Ni<sub>3</sub>Sn<sub>2</sub> with aluminum occupying 2 out of 8 tin sites
functional: r²SCAN
volume change relative to the constituent elements: -11.7 %
ΔH<sub>f</sub>: -0.311 eV/atom
decomposition energy (compound minus competing phases): 0.034 eV/atom

Cu<sub>3</sub>Sn with gold occupying 15 out of 30 copper sites
functional: r²SCAN
remark: it fails the test of stability
volume change relative to the constituent elements: -4.52 %
ΔH<sub>f</sub>: -0.0301 eV/atom
decomposition energy (compound minus competing phases): 0.087 eV/atom

Au10In3 with Al on 2 of 6 In sites
functional: r²SCAN
volume change relative to the constituent elements: -5.17 %
ΔH<sub>f</sub>: -0.1505 eV/atom
decomposition energy (compound minus competing phases): 0.0188 eV/atom

NiGa with aluminum occupying 2 out of 10 gallium sites
functional: r²SCAN
volume change relative to the constituent elements: -18.3 %
ΔH<sub>f</sub>: -0.426 eV/atom
decomposition energy (compound minus competing phases): 0.030 eV/atom